formula; symmetry; system; method; remark; result; experiment
AgCuGeSe₃; Cc, no. 9; -; r2SCAN + SOC; The undoped crystal's own electrons and holes change the coefficient by 10 μV/K or more up to 10¹⁹ per cm³ at 300 K, up to 10²⁰ at 600 K and up to 10²⁰ at 900 K, and the second set's often at heavier doping and lower temperature too. Those values, of which some even have their sign reversed, hang on the gap, and on giving electrons and holes the same relaxation time. r2SCAN usually makes a gap too narrow. HSE06 gives these bands a gap of 0.41 eV; "intrinsic σ/τ at 300 K 0.42 ×10¹⁸ per Ω m s; intrinsic σ/τ at 600 K 1.7 ×10¹⁸ per Ω m s; intrinsic σ/τ at 900 K 3.7 ×10¹⁸ per Ω m s"; -
Pb2YSbO6; Fm-3m; -; r2SCAN shifted to the HSE06 gap + SOC; -; "absorption threshold for vertical transitions at α = 10 μm⁻¹ 3.90 eV; direct contribution to the absorption coefficient at 589 nm 0.00 per μm; limiting efficiency of a 0.5-micrometre-thick solar cell based on the direct absorption spectrum 2.4 %"; -
Si; -; mobile electrons; r2SCAN + SOC; The undoped crystal's own electrons and holes change the coefficient by 10 μV/K or more up to 10¹⁹ per cm³ at 900 K, and the second set's often at heavier doping and lower temperature too. Those values hang on the gap, and on giving electrons and holes the same relaxation time. r2SCAN usually makes a gap too narrow. HSE06 gives these bands a gap of 1.13 eV; "thermoelectric power at 300 K and a carrier density of 1e+18 cm⁻³ -504 μV/K; thermoelectric power at 300 K and a carrier density of 1e+19 cm⁻³ -308 μV/K; thermoelectric power at 300 K and a carrier density of 1e+20 cm⁻³ -133 μV/K; thermoelectric power at 300 K and a carrier density of 1e+21 cm⁻³ -46 μV/K"; -
V7Mo2; C2/m; +1.5% biaxial strain in the (100) plane; GGA-PBEsol; -; "density of states within about 0.2 eV of the Fermi energy 1.336 states/eV per atom; E(ε) − E(0) 6.039 meV/atom; direction-averaged in-plane stress σip (positive for tension) 4.856 GPa"; -
Ti₂InN MAX phase; -; -; r2SCAN+DMFT at 600 K with no U on the anions; -; "DMFT optical spectral weight below 0.5 eV relative to band theory 100 %; light transmittance τv (metal film, thickness 10 nm, DMFT) 25 %; solar-weighted absorptance of a smooth, flat surface from dynamical mean-field theory 45 %; DMFT-calculated linear absorption coefficient for 5000 nm light 28.6 per μm; reflectivity at 5000 nm (DMFT) 88 %; PM-phase bandgap Eg in the DMFT calculation of optical spectra 0.0 eV"; band gap 0 eV (Cr2AlC type, a metal, no gap)
RbZnP; P6₃/mmc, no. 194; -; r2SCANh; -; calculated band-gap energy 1.6 eV; -
BaPd₄SnAs₂; P4/mmm, no. 123; -; r²SCAN; -; "intensity reflection coefficient at 450 nm 41 %; intensity reflection coefficient at 550 nm 46 %; intensity reflection coefficient at 633 nm 59 %; intensity reflection coefficient at 650 nm 61 %"; -
CaCdBr₂; R-3m, no. 166; -; r²SCAN; -; ΔHf -1.6 eV per atom; -
Pb2IClF2; P4/nmm; -; DD-r2SCANH with spin-orbit coupling; -; calculated band-gap energy 3.2 eV; -
Sr₂MnV₂O₈(OH); P2₁, no. 4; -; r2SCAN+U; -; manganese site moment 3.34 Bohr magnetons; -
CsRb₂VO₄; Pmn2₁, no. 31; -; r²SCAN; -; "energy above the convex hull 45 meV/atom; crystal binding energy relative to isolated atoms 4.58 eV per atom; mass per unit volume 3.75 g/cc"; -
Cu₃Ge (100) (Pmmn)/K₂Se (111) (Fm-3m) interface; -; -; r2SCAN+rVV10; this method failed a lab check: work of separation; W_sep 0.37 J/m²; -